| crystal | space group | functional | ΔEf [eV/atom] |
|---|---|---|---|
| Ca2VReO6 | P21/c | r²SCAN+U | -2.69 |
| NbTaW2 | P4/mmm | PBEsol | -0.07 |
| Ti2PtH2 | I4/mmm | r2SCAN | -0.64 |
| Mg5HfAl2B4 | P-6m2 | PBEsol | -0.21 |
| BaLaMgTaO6 | I-4 | r2SCAN | -3.37 |
| CdB2O4 | Pca21 | r²SCANh | -2.24 |
| Cs2NaVO4 | P21/m | r2SCAN | -2.38 |
| LiMgBe3Al | R3m | r2SCAN | 0.06 |